HSE gives Na₄Ti₅O₁₂ (#147) a calculated band gap E_g of 4.24 eV.

HSE predicts that YbGeTeO6 (P312) has a calculated band gap E_g of 0.00 eV.

HSE gives HfSnTe₄ (#36) a calculated band gap E_g of 0.62 eV.

r²SCAN predicts that half-Heusler HfNiPb has a calculated band gap E_g of 0.35 eV.